[PBEsol] Cd3Se2Te (Imm2): unit cell volume (Z = 2) = 361.4 Å³
[PBE] rhombohedral LiNO3 (lithium nitrate) (R-3c): unit-cell volume (hexagonal axes, 30 atoms) = 301.2 Å³, volume per atom = 10.04 Å³
[r2SCAN+D3(BJ)] rhombohedral In2TeSe (R3m): cell volume V (hexagonal axes) = 388.8 Å³, number of formula units Z = 3
[r2SCAN+D3(BJ)] monoclinic Sn4SSe7 (Pm): volume of the conventional unit cell (12 atoms) = 310.5 Å³
[rev-vdW-DF2] 4H-tin disulfide: unit cell volume = 138.9 Å³, number of atoms in the cell = 6
[r2SCAN+U] triclinic Sr2Co(SeO3)3 (P-1): volume of the conventional unit cell = 454.8 Å³, number of atoms in the cell = 30, volume per atom = 15.16 Å³
[HSE06] tetragonal Ge2CdBi2 (I4/mmm): volume of the conventional unit cell (10 atoms) = 254.2 Å³
[r²SCAN] orthorhombic IrPS (Pca2_1): unit cell volume (Z = 4) = 182.3 Å³, volume per atom = 15.19 Å³
[r²SCAN] WHfSi3C5 (P3m1): unit cell volume (10 atoms) = 119.3 Å³, volume per atom = 11.93 Å³
[r²SCAN] orthorhombic CaZrO3 (calcium zirconate) (Cmcm): volume of the unit cell = 523.6 Å³, number of formula units Z = 8
[r²SCAN] orthorhombic B3AlP3As (Amm2): unit-cell volume = 230.5 Å³, number of formula units Z = 2
[PBEsol] orthorhombic Mg2CdWO6 (Imm2): cell volume V = 297.2 Å³, number of formula units Z = 2, volume per atom = 14.86 Å³
[r2SCAN+rVV10] monoclinic KSrInAs2 (C2/m): volume of the unit cell (20 atoms) = 629.8 Å³
[r²SCAN] CaIn2TeS3 (C2): cell volume V = 395.0 Å³, number of formula units Z = 2
[PET-OMAD-S+D3(BJ) (machine-learned potential)] triclinic Bi2IBr5 (P1): unit cell volume (8 atoms) = 264.5 Å³, volume per atom = 33.07 Å³
[r2SCAN+rVV10] cubic AuAlSi (F-43m): unit cell volume = 210.6 Å³, number of formula units Z = 4, volume per atom = 17.55 Å³
[r2SCAN+rVV10] Ba2AgAu3Bi4 (P-4m2): unit cell volume = 285.7 Å³, number of atoms in the cell = 10
[PBEsol] monoclinic Lu4N2S2Se (C2/m): cell volume (Z = 2) = 355.4 Å³, volume per atom = 19.74 Å³
[PBE] trigonal Al8P2As3Sb3 (P3m1): cell volume = 403.3 Å³, number of formula units Z = 1, volume per atom = 25.20 Å³
[rev-vdW-DF2] Fe6SSe5 (Pm): cell volume (12 atoms) = 213.7 Å³
[r2SCAN+rVV10] Sr3AlO4F (Pnma): cell volume = 518.8 Å³, number of atoms in the cell = 36
[r²SCAN] Sc2MnZnC (P4/mmm): unit cell volume (5 atoms) = 79.50 Å³
[OFR2] IrB (Pnma) (remark: doubtful): volume of the unit cell (8 atoms) = 92.10 Å³
[HSE06] monoclinic Cd2ZnWO6 (P2_1/c): unit-cell volume = 231.8 Å³, number of atoms in the cell = 20